At the r2SCAN meta-GGA level, Zr4ZnGa3 (Pmm2) shows a calculated Eg of 0.00 eV.